CaGeN2 (R-3m) | AM05 | volume of the unit cell (hexagonal axes, 12 atoms) 211.6 Å³
Bi3In4O8Sb (R-3m) | DFT-PBEsol | cell volume V (hexagonal axes) 789.8 Å³ | number of atoms in the cell 48